First-principles data

Crystal, Symmetry, Method, Result
monoclinic Ca8MgAu2, No. 12, r2SCAN, ⟨q_Bader⟩(Ca) 1.13 e; ⟨q_Bader⟩(Mg) -2.63 e; ⟨q_Bader⟩(Au) -3.21 e
tetragonal Ta4Nb3Zn, No. 123, r2SCAN, ⟨q_Bader⟩(Ta) 0.09 e; ⟨q_Bader⟩(Nb) 0.12 e; ⟨q_Bader⟩(Zn) -0.70 e
monoclinic LaAu2O4, No. 15, r2SCAN, ⟨q_Bader⟩(La) 2.22 e; ⟨q_Bader⟩(Au) 0.97 e; ⟨q_Bader⟩(O) -1.04 e
orthorhombic NaBaFe4As4, No. 65, r2SCAN, ⟨q_Bader⟩(Na) 0.86 e; ⟨q_Bader⟩(Ba) 1.35 e; ⟨q_Bader⟩(Fe) 0.53 e; ⟨q_Bader⟩(As) -1.08 e